First-principles data

With r²SCAN, we obtain for B2 NdCd a G-modulus of 20.3 GPa, a Young's modulus of 53.8 GPa, a Poisson's ratio σ of 0.33, a crystallographic density D$_{x}$ of 7.52 g/cc, a bulk modulus (K) of 52.1 GPa and a universal anisotropy index (5G_V/G$_{R}$ + K$_{V}$/K$_{R}$ − 6) of 1.8.